Ga$_3$As$_2$Sb (P6$_3$mc, hexagonal)
functional: DFT (r2SCAN)
remark: without LO-TO splitting
top zone-centre optical mode: 263 cm-1

TiPtGe$_2$ (Pmc2$_1$, orthorhombic), -3% uniaxial deformation along [010]
functional: DFT (PBEsol)
a-axis lattice constant: 3.443 Å
unit cell dimension b: 6.240 Å
lattice parameter c: 6.070 Å
calculated density: 9.886 g/cm3
⟨d$_{NN}$⟩: 2.547 Å
d$_{min}$(Ge–first shell): 2.515 Å

SrCe(PO$_4$)$_2$ (C2/m, monoclinic)
functional: r2SCAN shifted to the HSE06 gap
photon energy hν at the 1 per micron onset of direct absorption: 3.26 eV
calculated E$_{onset}$ − E$_g$: 0.16 eV
photon energy hν at the 10 per micron onset of direct absorption: 3.38 eV
direct absorption coefficient at 589 nm: 0.00 per μm
ideal PCE at 0.5 μm absorber thickness (direct transitions only): 2.5 %

Ca3MnN4 (Pnma)
functional: DFT (r2SCAN)
mean Bader atomic volume of calcium: 12.2 Å^3
mean Bader atomic volume of manganese: 7.8 Å^3
mean Bader atomic volume of nitrogen: 15.6 Å^3

CuAl$_2$O$_4$ spinel
functional: DFT (r2SCAN)
3d orbital population per Cu atom (occupied states): 9.2
DOS-weighted average of E − E$_F$ over occupied Cu 3d states: -2.30 eV
3p orbital population per Al atom (occupied states): 0.7
DOS-weighted average of E − E$_F$ over occupied Al 3p states: -4.92 eV
2p orbital population per O atom (occupied states): 5.2
DOS-weighted average of E − E$_F$ over occupied O 2p states: -4.02 eV

AgHg$_2$ScSe$_4$ (I$\bar{4}$2m, tetragonal)
functional: DFT (r2SCAN)
min. optical phonon freq. at Γ (imag. as negative): 16.36 cm-1

monoclinic ZrO$_2$ (P2$_1$/c, monoclinic), titanium-calcium pair (Ti$_{Zr}$–Ca$_{Zr}$)
functional: hybrid DFT (HSE06)
remark: the host may rearrange around Ca_Zr–Ti_Zr(0)
(2−/0) charge transition level above the VBM: 1.34 eV
(2−/0) charge transition level below the CBM: 3.87 eV

SmCrS$_3$ (Pnma, orthorhombic), absolute temperature 600 K
functional: DFT (r2SCAN)
frequency below which phonons contribute 50% of κ$_L$ in 100 nm grains: 72 cm-1
frequency below which phonons contribute 90% of κ$_L$ in 100 nm grains: 219 cm-1